DFT results

Ba4 O12 Ru3 Y1 (Cm) was studied in r2SCAN shifted to the HSE06 gap, where its theoretical E_onset − Eg equals 0.12 eV, its direct absorption edge (α = 10 μm⁻¹) equals 1.81 eV and its maximum theoretical PV efficiency for a 0.5-micrometer-thick absorber (direct absorption only) equals 26.6 %.